Calculated properties

formula & symmetry & system & method & result \\
\hline
Ti$_{8}$C$_{5}$O$_{3}$ & R$\bar{3}$m, rhombohedral & neutral Ti vacancy defect (next to 4 C and 2 O), 32-atom cell & vdW-DF-cx & density of states within about 0.4 eV of the Fermi level 0.325 states/eV per atom \\
Y$_{2}$ZnAl & Fm$\bar{3}$m, cubic & neutral Y vacancy defect, 32-atom cell & r2SCAN & density of states within about 0.4 eV of the Fermi level 0.618 states/eV per atom \\
Ta$_{4}$MoS$_{3}$Se$_{7}$ & R3m, rhombohedral & - & r²SCAN+D3(BJ) & density of states within about 0.4 eV of the Fermi level 0.522 states/eV per atom \\
inverse perovskite Sc$_{3}$InN & - & - & WC & density of states within about 0.4 eV of the Fermi level 0.476 states/eV per atom \\
Ni$_{5}$S$_{5}$O$_{3}$ & Cm, monoclinic & - & PBEsol & density of states within about 0.4 eV of the Fermi level 0.602 states/eV per atom \\
CrW$_{3}$Si$_{8}$ & C222, orthorhombic & - & r2SCAN & density of states within about 0.4 eV of the Fermi level 0.277 states/eV per atom; highest zone-centre vibration of the computed cell 456.5 cm⁻¹ \\
Li$_{2}$GaMnSe$_{4}$ & P2/m, monoclinic & spins alternating (010) planes & LDA & density of states within about 0.4 eV of the Fermi level 0.395 states/eV per atom; largest spin moment on one atom 3.367 μB \\
Ba3RuFe2O9 & P-3m1 & - & PBEsol+U & density of states within about 0.4 eV of the Fermi level 0.402 states/eV per atom; spin polarisation near the Fermi level 58.20 %; largest spin moment on one atom 4.131 μB \\
Cu$_{2}$CoS$_{3}$ & Pmmn, orthorhombic & +1% uniaxial strain along [001] & r²SCAN-L & density of states within about 0.4 eV of the Fermi level 0.666 states/eV per atom \\
Ti4Si3Ge & P2/m & - & rMS-RPBEl & density of states within about 0.4 eV of the Fermi level 0.546 states/eV per atom \\
Hf$_{3}$Se$_{4}$Te$_{2}$ & C2/m, monoclinic & - & LDA & density of states within about 0.4 eV of the Fermi level 0.203 states/eV per atom \\
Y$_{2}$PdGa$_{2}$ & C2/m, monoclinic & Zn-for-Ga substitution (4-fold site), 12.5% Zn & PBEsol & density of states within about 0.4 eV of the Fermi level 0.755 states/eV per atom \\
Ba$_{3}$Ag$_{8}$ & Immm, orthorhombic & Pd-for-Ag substitution (site 3 of 4), 6.25% Pd & r²SCAN+SOC & density of states within about 0.4 eV of the Fermi level 0.352 states/eV per atom \\
Sr8AgN4 & R-3m & - & r2SCAN & density of states within about 0.4 eV of the Fermi level 0.240 states/eV per atom \\
Cr$_{5}$Ge$_{3}$C & P6$_{3}$/mcm, hexagonal & -1.2% uniaxial strain along [0001] & r2SCAN & density of states within about 0.4 eV of the Fermi level 0.655 states/eV per atom; spin polarisation near the Fermi level 22.77 %; largest spin moment on one atom 2.223 μB \\
NbPdGe & Pnma, orthorhombic & - & HSEsol & density of states within about 0.4 eV of the Fermi level 0.421 states/eV per atom \\
Sr$_{2}$Au$_{4}$ZnGe$_{3}$ & P$\bar{4}$m2, tetragonal & neutral C in an interstitial position, 30-atom cell & r²SCAN+D3(BJ)-ATM & density of states within about 0.4 eV of the Fermi level 0.368 states/eV per atom \\
Fe$_{5}$Co$_{5}$PtNi & Imm2, orthorhombic & neutral Co vacancy defect (site 2 of 5), 24-atom cell & r2SCAN & density of states within about 0.4 eV of the Fermi level 0.479 states/eV per atom; spin polarisation near the Fermi level -48.32 %; net spin moment of the cell 48.36 μB; largest spin moment on one atom 3.271 μB \\
Zr$_{6}$AuSn$_{2}$ & P31m, trigonal & neutral Au antisite on the Zr site (13-fold site), 27-atom cell & SCAN+rVV10 & density of states within about 0.4 eV of the Fermi level 0.902 states/eV per atom \\
Al$_{2}$BN$_{2}$P & P3m1, trigonal & - & HSE06 & density of states within about 0.4 eV of the Fermi level 0.096 states/eV per atom \\
Ba$_{2}$Au$_{3}$CuAs$_{4}$ & C222, orthorhombic & Cd-for-Au substitution (5-fold site), 1 in 9 & vdW-DF-cx & density of states within about 0.4 eV of the Fermi level 0.354 states/eV per atom \\
Sr2N2Cl & C2/c & neutral Cl-on-N antisite, 30-atom cell & PBEsol & density of states within about 0.4 eV of the Fermi level 0.304 states/eV per atom \\
ScCrO$_{4}$ & Cmcm, orthorhombic & - & LAK & density of states within about 0.4 eV of the Fermi level 0.356 states/eV per atom; spin polarisation near the Fermi level 100 %; largest spin moment on one atom 1.096 μB \\
Sn$_{3}$S$_{2}$Se$_{2}$Te$_{2}$ & P3m1, trigonal & P3m1 order with 33% unlike pairs & LDA & density of states within about 0.4 eV of the Fermi level 0.283 states/eV per atom \\